DFT results

Q: What does r2SCAN+D3(BJ)-ATM give for rubidium lithium thorium oxide (Rb₂Li₂ThO₄) (C2/m)?
A: The static dielectric constant ε0 is 12.0.